DFT results

Within r²SCAN, C15 LaOs2 (Fd-3m) is found to have a cell volume V of 460.6 Å³ and a number of formula units Z of 8. CsHP2MoO9 (P21/c) was studied in r²SCAN, where its unit cell volume equals 873.7 Å³, its number of formula units Z equals 4 and its volume per atom equals 15.60 Å³. Within r²SCAN+U+rVV10, LiMnO(AsO4) (P-1) is found to have a cell volume (16 atoms) of 163.0 Å³ and a volume per atom of 10.19 Å³. TaW2S4Se2 (Cm) was studied in rev-vdW-DF2, where its cell volume (Z = 2) equals 345.5 Å³. HfRhPdSn (F-43m) was studied in HSE, where its volume of the unit cell equals 275.0 Å³ and its number of atoms in the cell equals 16. Within GGA-PBE, KCa2IO6 (P-31m) is found to have a volume of the conventional unit cell (10 atoms) of 201.7 Å³. Cs2SiS3 (C2/m) was studied in PET-MAD-S 1.6 (machine-learned potential), where its unit cell volume equals 809.6 Å³, its number of atoms in the cell equals 24 and its volume per atom equals 33.73 Å³. Within DFT-LDA, LaFe2Ge2 (I4/mmm) is found to have a cell volume V of 163.3 Å³ and a number of atoms in the cell of 10.